We ran DFT-r2SCAN on tetragonal Y2Pt4CuP3 (No. 115) and found that its formation energy per atom is -0.97 eV atom⁻¹.